Sr5Nb4O15 (P-3c1); r2SCAN+rVV10; total magnetic moment per formula unit: 0.00 μB
AcAg₂Cs₃F₉ (P3̄m1, No. 164); r2SCAN; total magnetic moment per formula unit: 1.00 μB